formula & symmetry & theory & result \\
\hline
beta′-AgZn & Pm-3m & PW91 & volume of the conventional unit cell (2 atoms) 32.13 Å³ \\
tetragonal Sc-Ta-Ga compound ScTaGa & P4/nmm, tetragonal & hybrid DFT (HSE06) & volume of the conventional unit cell 116.8 Å³; number of atoms in the cell 6 \\
tetragonal magnesium zinc selenide MgZn4Se5 & I-4m2, tetragonal & DFT (PBEsol) & volume of the conventional unit cell 461.5 Å³; number of formula units Z 2 \\
tetragonal magnesium cadmium tungsten nitride MgCd2WN4 & I-42m, tetragonal & PET-MAD-S 1.6 (machine-learned potential) & volume of the conventional unit cell (16 atoms) 232.0 Å³ \\